First-principles data

We ran r²SCAN+rVV10 on SbOF [P4_1, No. 76] and found that its total magnetic moment is 0.00 μB/formula unit.
When AgCuI2 [P4/nmm] is calculated with optB86b-vdW, the total magnetic moment is 0.00 μB/formula unit.